Computed values

r²SCAN+U gives monoclinic Sr2Ti6O13 in C2/m, No. 12 a pressure dependence ∂ν_i/∂P of the highest-frequency vibration of 8.3 cm-1/GPa, a mode gamma of the highest-energy phonon of 1.22, a minimum mode Grüneisen parameter for frequencies at or above 50 cm-1 of -0.7 and an incompressibility of 126 GPa.